Simulation summary

Compound, Symmetry, Theory, Result
SrBi2Ta2O9, Cmc21, r²SCAN+rVV10, conventional cell volume 914.5 Å³; number of formula units Z 4
AlBiLuO₆Sc, R3, r²SCAN, "conventional cell volume (hexagonal axes, Z = 3) 364.3 Å³; volume per atom 12.14 Å³"
Al₂GaInN₄, Pmm2, vdW-DF-C09, conventional cell volume (8 atoms) 100.6 Å³
CaV3O8, C2/m, r²SCAN+rVV10, conventional cell volume (24 atoms) 313.2 Å³
As₂Rb₂S₆Zr, P3̄, r²SCAN+rVV10, conventional cell volume (Z = 1) 295.6 Å³
Au3NbSe4, P-43m, PBE+D3(BJ)-ATM, conventional cell volume 216.5 Å³; number of formula units Z 1
Ga₂OTi₂, R3̄m, r²SCAN, "conventional cell volume (hexagonal axes, Z = 3) 205.2 Å³"
PtTeSe, P3m1, r²SCAN+rVV10, conventional cell volume (Z = 1) 67.95 Å³
ruthenium tetroxide, C2/c, r²SCAN+D3(BJ), conventional cell volume 291.0 Å³; number of formula units Z 4; volume per atom 14.55 Å³
LuNb2Al4, I4/mmm, PET-OMat-S (machine-learned potential), conventional cell volume 257.0 Å³; number of formula units Z 2; volume per atom 18.36 Å³
AlK₂RbSb₂, Ibam, r²SCAN+rVV10, conventional cell volume 923.3 Å³; number of formula units Z 4
HfO₈Ti₃, C222, PBEsol, conventional cell volume 287.0 Å³; number of formula units Z 2
N₄NbO₄Ta₃, Cm, vdW-DF-cx, conventional cell volume 323.6 Å³; number of atoms in the cell 24; volume per atom 13.48 Å³
CoIrNiPdSi₂, Pmm2, LDA, conventional cell volume 72.11 Å³; number of atoms in the cell 6
Au₃Pd, Fmmm, AM05, conventional cell volume (16 atoms) 259.9 Å³
CN₂TaZr₂, I4mm, PET-OMAD-S (machine-learned potential), conventional cell volume (12 atoms) 138.8 Å³